r²SCAN+rVV10 with HSE06 band edges gives WTe2(001) on Bi2Se3(0001) (remark: this method failed a lab check: a barrier's change between two metals on one substrate) a hole barrier height of 0.84 eV. r²SCAN with HSE06 band edges gives PdW on amorphous SiO2 (remark: a learned potential made the glass; doubtful) a hole barrier height of 4.77 eV.